Calculations on Cs2K2OI2 in #139 with LDA yield a unit cell volume (14 atoms) of 511.3 Å³ and a volume per atom of 36.52 Å³.
With r2SCAN, we obtain for Ta3Nb3Sn2 in #155 a volume of the conventional unit cell (hexagonal axes, 24 atoms) of 446.4 Å³.
Calculations on W2GeSiO8 in #156 with PBEsol yield a cell volume V of 261.8 Å³ and a number of formula units Z of 1.
Calculations on L12 ZrRh3 with r2SCAN+rVV10 yield a volume of the conventional unit cell (4 atoms) of 60.08 Å³.
With HSE06, we obtain for Sc2HfCo3 in P4/mmm a cell volume of 98.46 Å³ and a number of formula units Z of 1.
With SevenNet-l3i5 (machine-learned potential), we obtain for stishovite (SiO2) in #136 a volume of the conventional unit cell (Z = 2) of 48.25 Å³ and a volume per atom of 8.042 Å³.
Calculations on BaGa2Ge2O8 in #15 with r2SCAN yield a conventional cell volume (104 atoms) of 1644 Å³ and a volume per atom of 15.81 Å³.
With r2SCAN, we obtain for NdGaSb2 in I-42d a unit cell volume of 858.9 Å³ and a number of atoms in the cell of 32.
With HSEsol, we obtain for Cs2ZrTe3 in #63 a unit cell volume (24 atoms) of 1055 Å³.
With rSCAN, we obtain for LiTiRhPb in #216 a unit-cell volume of 257.6 Å³ and a number of atoms in the cell of 16.
With SevenNet-0 (machine-learned potential), we obtain for ScTiFe4 in #216 a unit cell volume of 323.5 Å³ and a number of atoms in the cell of 24.
Calculations on Ti2WMoAl12 in #139 with PBEsol yield a unit cell volume of 482.8 Å³, a number of atoms in the cell of 32 and a volume per atom of 15.09 Å³.
With mBEEF, we obtain for antiperovskite Ba3SnO a unit cell volume (Z = 1) of 164.5 Å³.
With PET-OMat-S (machine-learned potential), we obtain for Nb2AsP in #8 a unit cell volume of 408.1 Å³ and a number of atoms in the cell of 24.
With r2SCAN, we obtain for Mg3Co5Ni4B6 in #3 a unit cell volume (18 atoms) of 174.8 Å³ and a volume per atom of 9.710 Å³.
With PET-MAD-S 1.6 (machine-learned potential), we obtain for SrAl2Ge2 in #69 (remark: doubtful: it relaxed to a cell whose proportions differ from the given one's by over 8%) a unit cell volume (Z = 4) of 440.3 Å³.
With HSE06, we obtain for MoAu3 in #59 (remark: doubtful) a unit cell volume (8 atoms) of 140.7 Å³.
Calculations on rock-salt KF with r2SCAN yield a unit cell volume (Z = 4) of 150.4 Å³.
With MACE-MPA-0 (machine-learned potential), we obtain for YSc2N3 in #164 a cell volume V (Z = 1) of 75.75 Å³ and a volume per atom of 12.63 Å³.
With PBEsol, we obtain for AgCa2GaSe4 in #121 a conventional cell volume (Z = 2) of 465.5 Å³ and a volume per atom of 29.10 Å³.
With r2SCAN+U, we obtain for Rb2FeCl4 in #139 a unit cell volume of 404.2 Å³ and a number of atoms in the cell of 14.
Calculations on Sc10C5Sb4HF in #156 with r2SCAN yield a unit-cell volume of 344.8 Å³ and a number of formula units Z of 1.
With PBEsol, we obtain for BaPbSn2O6 in #38 a unit cell volume (Z = 2) of 277.4 Å³ and a volume per atom of 13.87 Å³.
Calculations on UCoC2 in #129 with r2SCAN yield a unit cell volume of 88.32 Å³, a number of formula units Z of 2 and a volume per atom of 11.04 Å³.
Calculations on CoNiCu2 in #65 with PBE yield a cell volume of 91.53 Å³ and a number of atoms in the cell of 8.
Calculations on Ni2InCuSn4 in P-3m1 with HSE06 yield a unit cell volume of 157.9 Å³ and a number of formula units Z of 1.
Calculations on Pt3PdGeSi3 in #6 with PET-OMAD-S (machine-learned potential) yield a volume of the conventional unit cell of 120.8 Å³, a number of formula units Z of 1 and a volume per atom of 15.10 Å³.
With PBEsol+D3(BJ), we obtain for Ba3CaO4 in #65 a cell volume V of 297.8 Å³ and a number of formula units Z of 2.
With PBEsol, we obtain for InGaN2 in #166 a volume of the conventional unit cell (hexagonal axes) of 131.8 Å³, a number of atoms in the cell of 12 and a volume per atom of 10.98 Å³.
With PET-OMat-S (machine-learned potential), we obtain for Ta3Re4Si in Pmmm a conventional cell volume of 126.2 Å³ and a number of atoms in the cell of 8.
With r2SCAN, we obtain for LaPtSi in #187 a cell volume V of 67.35 Å³ and a number of formula units Z of 1.
With PET-MAD-S 1.6 (machine-learned potential), we obtain for In4PAs2Sb in R3m a unit-cell volume (hexagonal axes) of 701.4 Å³ and a number of formula units Z of 3.